Calculated properties

We ran r²SCAN + SOC on Hf3Ni4Sb4 in I-42m (remark: The undoped crystal's own electrons and holes change the coefficient by 10 μV/K or more up to 10¹⁸ per cm³ at 600 K and up to 10¹⁹ at 900 K, and the second set's often at heavier doping and lower temperature too. Those values, of which some even have their sign reversed, hang on the gap, and on giving electrons and holes the same relaxation time. HSE06 gives these bands a gap of 0.84 eV) and found that its σ/τ at zero doping and T = 600 K is 0.0098 ×10¹⁸ per Ω m s and its σ/τ at zero doping and T = 900 K is 0.21 ×10¹⁸ per Ω m s.
When Na2Zn2O3 in P21/c is calculated with r²SCAN + SOC, the σ/τ at zero doping and T = 900 K is 0.00036 ×10¹⁸ per Ω m s.
We ran r²SCAN + SOC on CaAs3 in P-1 (remark: The undoped crystal's own electrons and holes change the coefficient by 10 μV/K or more up to 10¹⁹ per cm³ at 300 K, up to 10²⁰ at 600 K and up to 10²⁰ at 900 K, and the second set's often at heavier doping and lower temperature too. Those values, of which some even have their sign reversed, hang on the overlap, and on giving electrons and holes the same relaxation time. r2SCAN can close a real gap) and found that its σ/τ at zero doping and T = 300 K is 2.2 ×10¹⁸ per Ω m s, its σ/τ at zero doping and T = 600 K is 4.9 ×10¹⁸ per Ω m s and its σ/τ at zero doping and T = 900 K is 8.5 ×10¹⁸ per Ω m s.
When PtSi3As2 in P1 is calculated with r²SCAN + SOC (remark: The undoped crystal's own electrons and holes change the coefficient by 10 μV/K or more up to 10¹⁸ per cm³ at 600 K and up to 10¹⁹ at 900 K, and the second set's often at heavier doping and lower temperature too. Those values, of which some even have their sign reversed, hang on the gap, and on giving electrons and holes the same relaxation time. r2SCAN usually makes a gap too narrow. HSE06 gives these bands a gap of 0.76 eV), the σ/τ at zero doping and T = 300 K is 9.7e-05 ×10¹⁸ per Ω m s, the σ/τ at zero doping and T = 600 K is 0.047 ×10¹⁸ per Ω m s and the σ/τ at zero doping and T = 900 K is 0.52 ×10¹⁸ per Ω m s.